Calculated properties

| compound | space group | case | functional | remark | thermopower at 900 K for a doping level of 1e+18 cm⁻³ [μV/K] | thermopower at 900 K for a doping level of 1e+19 cm⁻³ [μV/K] | thermopower at 900 K for a doping level of 1e+20 cm⁻³ [μV/K] | thermopower at 900 K for a doping level of 1e+21 cm⁻³ [μV/K] |
|---|---|---|---|---|---|---|---|---|
| SrGa2P4O14 | P-1, #2 | hole transport | HSE06+SOC | The holes are so heavy that they may hop rather than move in bands, which the calculation assumes | 817 | 618 | 420 | 223 |